Simulation summary

With DFT-r2SCAN, we obtain for tetragonal Ca2Rh3CuAs4 in No. 115 an energy of formation of -0.74 eV per atom. With DFT-HSE06, we obtain for an Al atom occupying a Si lattice site in tetragonal SiO2 in No. 122 (remark: further charges may be stable) a transition level above valence band (0/-1) of 1.61 eV and a transition level below conduction band (0/-1) of 6.10 eV. With DFT-r2SCAN, we obtain for hexagonal FeCoP in No. 189 a net moment of 0.69 μB per atom. With r2SCAN with HSE06 band edges, we obtain for a Ca atom occupying an Y lattice site in monoclinic Y2O3 (4i position, fractional coordinates 0.19, 0, 0.14) a transition level above valence band (0/-1) of 0.84 eV and a transition level below conduction band (0/-1) of 4.77 eV. With PBEsol+DMFT, we obtain for cubic Pd3In in No. 221 (under uniaxial strain of +0.8% in the [111] direction) a largest lasting moment of a d shell in the paramagnet of 0.029 μB, a largest instantaneous moment of a d shell of 0.672 μB and a mass enhancement of the quasiparticles of 1.053. Calculations on monoclinic C20H30Se in No. 5 with r2SCAN+SOC yield a r2SCAN gap with the coupling of 3.89 eV. Calculations on monoclinic Cd3NiCr8S16(112) in No. 9 with DFT-r2SCAN (remark: may be polar) yield a surface energy of 0.92 J/m². Calculations on trigonal ordered LaZnIn0.5Ga0.5 in No. 156 with DFT-r2SCAN yield a quadrupole coupling size (Ga) of 14.2 MHz and a highest NQR line (Ga) of 7.09 MHz. With DFT-r2SCAN, we obtain for Sc2ZrZn6 in P6/mmm an energy of formation of -0.39 eV per atom. With DFT-r2SCAN, we obtain for orthorhombic RbY2CuS4 in No. 63 a calculated least direct gap of 1.32 eV. Calculations on monoclinic ScAlTiO5 in No. 14 with DFT-r2SCAN yield an energy above competing phases of 55 meV/atom and a cohesive energy of 6.75 eV/atom. Calculations on hexagonal Sr2NI in No. 194 with r2SCAN+rVV10 yield a field gradient Vzz (Sr) of 3.53 ×10²¹ V/m², a field gradient's asymmetry (Sr) of 0.00, a quadrupole coupling size (Sr) of 26.0 MHz, a highest NQR line (Sr) of 4.33 MHz, a field gradient Vzz (N) of 1.06 ×10²¹ V/m² and a field gradient's asymmetry (N) of 0.00.